Calculated properties

- cubic CaSiO₃ perovskite: PBE0 DFT-PBE0 energy gap E_g 6.61 eV